First-principles data

| crystal | symmetry | method | result |
|---|---|---|---|
| Ba<sub>2</sub>MnTaO<sub>6</sub> | I4/mmm | r²SCAN+U | conventional cell volume (Z = 2) 269.4 Å³; volume per atom 13.47 Å³ |
| Li<sub>2</sub>ScSbS<sub>4</sub> | P2/m | hybrid DFT (HSE06) | unit cell volume 152.2 Å³; number of formula units Z 1 |
| Sr5C4S | Cm | DFT (r2SCAN) | unit-cell volume 557.6 Å³; number of atoms in the cell 20 |
| SrZnSeO5 | C2/c | PET-OMat-S (machine-learned potential) | unit-cell volume 412.8 Å³; number of formula units Z 4 |
| TiNbN<sub>2</sub> | R-3m | DFT (PBEsol) | cell volume V (hexagonal axes, Z = 3) 118.8 Å³ |
| AgCu<sub>3</sub>Ni<sub>2</sub>Sn<sub>2</sub> | Pmm2 | DFT (r2SCAN) | volume of the conventional unit cell (Z = 1) 114.3 Å³; volume per atom 14.29 Å³ |
| Bi<sub>2</sub>PdAuO<sub>6</sub> | P2<sub>1</sub>/c | DFT (r2SCAN) | unit cell volume 286.6 Å³; number of formula units Z 2; volume per atom 14.33 Å³ |
| Ba<sub>4</sub>La<sub>2</sub>NiO<sub>8</sub> | I4/mmm | DFT (r2SCAN) | unit cell volume 527.4 Å³; number of formula units Z 2 |
| TiZrC<sub>2</sub> | P4/mmm | rev-vdW-DF2 | unit cell volume 46.84 Å³; number of formula units Z 1 |
| ScV<sub>2</sub>B<sub>6</sub> | P6/mmm | SevenNet-l3i5 (machine-learned potential) | cell volume V 151.9 Å³; number of formula units Z 2 |
| TaNb<sub>2</sub>C<sub>3</sub> | Cm | PET-MAD-S 1.6 (machine-learned potential) | cell volume 139.7 Å³; number of atoms in the cell 12; volume per atom 11.64 Å³ |
| MgCo<sub>6</sub>Ge<sub>6</sub> | P6/mmm | DFT (PBEsol) | cell volume V (13 atoms) 164.6 Å³ |